Simulation summary

We ran r²SCAN, against HSE06's band edges on a Fe-for-Sn substitution in ordered MgSn<sub>0.5</sub>Ge<sub>0.5</sub>P<sub>2</sub> (I-4) and found that its defect's donor level, below the conduction-band bottom is 2.00 eV, its defect's acceptor level, above the valence-band top is 0.60 eV, its defect's deepest level, from the nearer band edge is 0.60 eV, its peak of the defect's emission is 1.46 eV and its defect's classical barrier to capture is 2.60 eV.
When a Ti-for-Al substitution in rhombohedral perovskite AlBiO<sub>3</sub> is calculated with r²SCAN, against HSE06's band edges, the defect's donor level, below the conduction-band bottom is 0.93 eV and the defect's deepest level, from the nearer band edge is 0.93 eV.
We ran r²SCAN, against HSE06's band edges on a Pd-for-Si substitution in ordered MgSiAs<sub>1.5</sub>P<sub>0.5</sub> (C2) and found that its defect's donor level, below the conduction-band bottom is 1.39 eV, its defect's acceptor level, above the valence-band top is 1.02 eV, its defect's deepest level, from the nearer band edge is 0.82 eV, its peak of the defect's emission is 0.87 eV and its defect's classical barrier to capture is 1.28 eV.
When a Fe-for-Ag substitution in CdAg<sub>2</sub>SiS<sub>4</sub> (I-42m) is calculated with r²SCAN, against HSE06's band edges, the defect's donor level, below the conduction-band bottom is 0.48 eV, the defect's deepest level, from the nearer band edge is 0.48 eV, the peak of the defect's emission is 1.45 eV and the defect's classical barrier to capture is 3.07 eV.